r2SCAN predicts that Pt4Zn in I4/m has a Pt–Zn nearest-neighbor distance of 2.72 Å. r2SCAN gives UFe2Si2 in I4/mmm a minimum Si–Si interatomic distance of 2.35 Å, a Fe–Si nearest-neighbor distance of 2.38 Å and a U–Si nearest-neighbor distance of 3.04 Å. r2SCAN gives YIrGa4 in Pmma an Ir–Ga nearest-neighbor distance of 2.38 Å, a minimum Ga–Ga interatomic distance of 2.60 Å and an Y–Ir nearest-neighbor distance of 2.93 Å. r²SCAN+rVV10 gives C13H19NO4S in P2_1 a C–H nearest-neighbor distance of 1.09 Å, a C–O nearest-neighbor distance of 1.21 Å, a C–N nearest-neighbor distance of 1.44 Å, an O–S nearest-neighbor distance of 1.44 Å and a minimum C–C interatomic distance of 1.51 Å.